First-principles data

Crystal  Symmetry  System  Theory  Mobility of electrons at 600 K by AMSET [cm²/(V s)]  Mobility of electrons at 600 K by AMSET along the second-best axis [cm²/(V s)]  Share of polar phonons in the pure crystal's scattering of electrons at 600 K [%]  Rate at which polar phonons scatter electrons in the pure crystal at 600 K [per ps]  Mobility with 10¹⁹ electrons per cm³ at 600 K by AMSET [cm²/(V s)]  Conductivity with 10¹⁹ electrons per cm³ at 600 K by AMSET [S/cm]
Bi2SeS2  Pnma  temperature: 600, bands: hse06, carriers: electrons, doping: 19  AMSET without the carriers' screening of phonons (r2SCAN's bands fitted to HSE06's, without spin-orbit coupling)  25  19  97  174.1  24  39